| crystal | symmetry | system | functional | remark | result |
|---|---|---|---|---|---|
| MgSr₂PdO₅ | Immm, no. 71 | - | PBEsol+DMFT | - | theoretical VBM–CBM gap 1.36 eV |
| ordered Ba₀.₅Ca₀.₅CuGa | P-3m1, no. 164 | - | r2SCAN meta-GGA | - | absorption cross section per unit volume of a small sphere in water from 400 to 700 nm 37 μm²/μm³; absorption cross section per unit volume of a small sphere in water from 700 to 1350 nm 4.6 μm²/μm³ |
| ZrTa₂C | Cmmm, no. 65 | - | r2SCAN meta-GGA | - | 11 component of the elastic stiffness tensor in Voigt notation 356 GPa; 12 component of the elastic stiffness tensor in Voigt notation 118 GPa; 13 component of the elastic stiffness tensor in Voigt notation 71.1 GPa; 22 component of the elastic stiffness tensor in Voigt notation 369 GPa; 23 component of the elastic stiffness tensor in Voigt notation 107 GPa; 33 component of the elastic stiffness tensor in Voigt notation 376 GPa |
| La₂Re₃B₇ | Pcca, no. 54 | - | r2SCAN meta-GGA | - | mean interband ε″ (800–2500 nm) 28 |
| ScZn₂(10-11) surface | P6₃/mmc, no. 194 | a half layer of Zn termination above ScZn | r2SCAN meta-GGA | - | electron work function 3.45 eV |
| Na(110) on a Cs(110) substrate | - | - | r2SCAN+rVV10 | - | separation work 0.313 J/m^2; shortest distance across the interface 4.05 angstrom; contact potential difference V_CPD 0.791 eV |
| RuCoCu2Al6 | P3m1 | neutral Al vacancy (site 4 of 6), 40-atom cell | r2SCAN+SOC | - | mean density of states in a window of roughly ±0.4 eV centred on EF 0.383 states/eV per atom |
| PbMnO3 | P2/c | - | r2SCAN+U+rVV10 | - | bare plasma frequency ωpl 0.46 eV; vF,rms 1.32 ×10⁵ m/s; resistivity–mean free path product (ρλ) 331 ×10⁻¹⁶ Ω m²; plasma frequency along the direction where it is lowest 0.35 eV; largest principal value of ωp 0.61 eV; best-axis ρλ 206 ×10⁻¹⁶ Ω m² |
| Li2In2Te3Se | C2 | - | r2SCAN+rVV10 shifted to the HSE06 gap | - | theoretical absorption onset relative to the band gap 0.10 eV; direct absorption onset at α = 10 μm⁻¹ 2.89 eV; direct optical absorption coefficient α at λ = 589 nm 0.00 per μm; ideal solar cell efficiency for a 0.5 μm thick absorber with direct absorption only 15.0 % |
| Ca₆Au₃N | P2₁/c, no. 14 | - | r2SCAN meta-GGA | - | D(EF) 0.38 per eV per atom |
| GaAl3Sb4 | P-43m | Al on Ga's site, in the growth that favours it most | r2SCAN+rVV10 with HSE06 band edges | - | formation energy for EF in the middle of the band gap 0.00 eV |
| β-cristobalite-type GeO₂ | I-42d, no. 122 | - | HSE06 hybrid DFT | doubtful: two programs disagree under PBEsol | nearest-neighbor distance averaged over all atoms 1.737 angstrom; length of lattice vector a 5.119 angstrom; avg. distance from Ge to its 4 NNs 1.737 angstrom |
| CaMg₁₄Hf | P4/mmm, no. 123 | - | r2SCAN meta-GGA | - | bare plasma frequency ωpl 4.08 eV; vF,rms 5.55 ×10⁵ m/s; resistivity–mean free path product (ρλ) 18.0 ×10⁻¹⁶ Ω m²; plasma frequency along the direction where it is lowest 4.04 eV; largest principal value of ωp 4.10 eV; best-axis ρλ 17.9 ×10⁻¹⁶ Ω m² |
| La₂Ru₃Ge | R-3m, no. 166 | - | DFT (PBEsol) | - | formation energy per atom -0.35 eV/atom |
| Mo₂C | P-31m, no. 162 | dilute B incorporated on the C sublattice | r2SCAN meta-GGA | with a chemical potential of -0.34 eV for the replaced atom | E_sol relative to the pure solute element -0.52 eV |
| BaSrLaBiO₆(010) surface | P-1, no. 2 | O termination above O and O and, on the other side, O termination above O and Sr | r2SCAN meta-GGA | - | γ_avg 0.98 J/m^2; occupied surface-state energy relative to the VBM 0.50 eV; onset of empty surface states below the bulk CB edge 0.37 eV; average isotropic surface stress (positive = tensile) 0.4 N/m |
| Ba₂Si₅N₈ | Pmn2₁, no. 31 | mobile electrons | r2SCAN+SOC | - | S (900 K, doping 1e+18 cm⁻³) -704 μV/K; S (900 K, doping 1e+19 cm⁻³) -506 μV/K; S (900 K, doping 1e+20 cm⁻³) -308 μV/K; S (900 K, doping 1e+21 cm⁻³) -122 μV/K |
| Mn₃Fe₃Te₂O₁₆ | P1, no. 1 | - | r2SCAN+U | - | width of the fully spin-polarized energy window below the VBM 0.50 eV; opposite-spin conduction band edge above the CBM 0.03 eV |
| ordered PbZr₀.₅Ti₀.₅O₃ | R3m, no. 160 | Cr interstitial defect, at the chemical potential limit most favorable to the defect | r2SCAN with HSE06 band edges | further charges may be stable | formation energy E_f of the defect with charge +6 for a Fermi level at the top of the valence band -5.51 eV; formation energy E_f of the defect with charge +5 for a Fermi level at the top of the valence band -5.22 eV; formation energy E_f of the defect with charge +4 for a Fermi level at the top of the valence band -4.73 eV; formation energy E_f of the defect with charge +3 for a Fermi level at the top of the valence band -3.74 eV; formation energy E_f of the defect with charge +2 for a Fermi level at the top of the valence band -1.81 eV |
| CdMgTe (37.1% Cd) | F-43m, no. 216 | randomly substituted solid solution | r2SCAN+rVV10 | - | volume per atom 33.8 Å³ per atom |
| Tl3La2DySe6 | C2/m | - | r2SCAN+rVV10 shifted to the HSE06 gap | - | long-wavelength refractive index 2.68; high-frequency dielectric constant 7.19; refractive index n (λ = 589 nm) 2.93; double refraction at long wavelengths 0.036; birefringence (λ = 589 nm) 0.048; direct absorption onset at α = 1 μm⁻¹ 2.87 eV |
| Ra₂CeAmO₆ | Fm-3m, no. 225 | - | r2SCAN meta-GGA | - | m*_DOS (electrons) 10 mₑ; conduction band effective density of states Nc at room temperature 8.5e+20 cm^-3; energy offset of the next same-spin conduction band 0.00 eV; effective mass of a hole (m*h) 9.0 mₑ; m*_DOS,h 9.5 mₑ; valence band effective density of states Nv at room temperature 7.3e+20 cm^-3 |
| Sn3SbAs2 | I4/mmm | (310) surface | r2SCAN+rVV10 | - | specific surface energy 0.56 J/m^2 |
| Hf₂SbTe₂ | R-3m, no. 166 | 121Sb Mössbauer spectrum | r2SCAN+rVV10 | - | δIS (Sb, rel. to InSb) 1.90 mm/s; quadrupolar coupling constant at the Sb nucleus 1.23 mm/s; Sb-site Vzz -2.80 ×10²¹ V/m²; electric field gradient asymmetry η at the antimony nucleus 0.00 |
| Au₅Zn₄Al | P4/mmm, no. 123 | - | r2SCAN meta-GGA | - | formation energy per atom -0.24 eV/atom |
| C4H9As7 | P21/m | - | r2SCAN+D3(BJ) | - | length of lattice vector a 9.404 angstrom; unit-cell parameter b 5.797 angstrom; unit cell dimension c 11.20 angstrom; D_calc 3.171 g/cc; nearest-neighbor distance averaged over all atoms 1.464 angstrom; β angle of the conventional unit cell 93.78 ° |
| Ca3LaZn8 | P3m1 | - | r2SCAN meta-GGA | - | elastic shear modulus 32.8 GPa; Young's modulus (Y) 82.3 GPa; Poisson ratio (ν) 0.25; D_calc 5.44 g/cc; inverse volume compressibility 55.5 GPa; universal anisotropic index 0.08 |
| ordered Ga₀.₅Al₀.₅As₀.₇₅Sb₀.₂₅ | C2, no. 5 | -3% biaxial strain parallel to (001) | PET-OMAD-S+D3(BJ) (machine-learned potential) | - | volume per atom 22.7 Å³ per atom |
| Sr₃PtAu | Cmmm, no. 65 | - | r2SCAN meta-GGA | - | real part of the dielectric function at 633 nm -5.1; ε″(633 nm) 10 |
| non-crystalline Se₀.₄₂S₀.₃₇Ge₀.₂₁ | - | - | r2SCAN with HSE06's shift | a learned potential made the glass | n(1550 nm) 2.244 |
| Sr2Pt4SnSb3 | P-4m2 | - | r2SCAN meta-GGA | - | shortest Pt–Sb bond length 2.64 angstrom; shortest Pt–Sn bond length 2.69 angstrom; shortest Sr–Pt bond length 3.47 angstrom |
| ScZrF₆ | Fm-3m, no. 225 | - | r2SCAN meta-GGA | - | shortest Sc–F bond length 2.05 angstrom; shortest Zr–F bond length 2.08 angstrom |